DFT results

- orthorhombic Bi$_{2}$Ni$_{4}$Sb$_{2}$Zr$_{3}$ [No. 42], substitutional vanadium on the Zr site (site 2 of 2), sublattice concentration 1/9: r²SCAN unit-cell parameter a 8.619 angstrom, cell length b 8.633 angstrom, c lattice constant 12.16 angstrom, doped-site bond distance d$_{avg}$, averaged over the 4 nearest neighbours 2.520 angstrom, change in average atomic volume -1.055 %
- orthorhombic IrGe(101)/InSe(0001) [P6$_{3}$/mmc] stack: r²SCAN+rVV10 with HSE06 band edges (remark: this method failed a lab check: a barrier's change between two metals on one substrate) n-type SBH 0.03 eV, p-type SBH 1.10 eV
- orthorhombic Al$_{2}$AuSc [No. 63]: r²SCAN DOS at E$_{F}$ with SOC 0.47 per eV per atom
- Sr2SiO4 [Fddd], holes: r²SCAN + SOC thermopower S with 1e+18 carriers/cm³ at 300 K 706 μV/K, thermopower S with 1e+19 carriers/cm³ at 300 K 508 μV/K, thermopower S with 1e+20 carriers/cm³ at 300 K 312 μV/K, thermopower S with 1e+21 carriers/cm³ at 300 K 132 μV/K
- tetragonal Ce$_{2}$OSc$_{2}$Si$_{2}$ [No. 139]: r²SCAN average QTAIM atomic volume of Ce 24.3 Å³, average QTAIM atomic volume of Sc 10.9 Å³, average QTAIM atomic volume of Si 32.0 Å³, average QTAIM atomic volume of O 12.2 Å³
- monoclinic Ga$_{2}$O$_{7}$Si$_{2}$ [No. 14], electrons: HSE06 + SOC thermopower S with 1e+18 carriers/cm³ at 300 K -376 μV/K, thermopower S with 1e+19 carriers/cm³ at 300 K -188 μV/K, thermopower S with 1e+20 carriers/cm³ at 300 K -56 μV/K
- orthorhombic GeMgYb [No. 62]: r²SCAN free-carrier plasma energy without interband screening 1.53 eV, minimum Drude plasma frequency over polarization directions 1.25 eV, lowest bulk plasmon energy 14.22 eV, fraction of incident sunlight absorbed by an opaque specimen 53 %, daylight transmittance of a 10 nm film 19 %, spectral extent of optical hyperbolicity 0.00 eV
- tetragonal Cu$_{4}$MnPd$_{5}$ [No. 123]: r²SCAN + SOC magnetic anisotropy energy density -0.091 MJ/m³